DFT results

BaYCuSe3 in Cmcm, N(Se), 4c position, (x, y, z) = (0, 0.93, 0.25) by r2SCAN+rVV10 with HSE06 band edges (remark: further charges may be stable) -> transition level above valence band (0/-1) 0.40 eV, transition level below conduction band (0/-1) 1.38 eV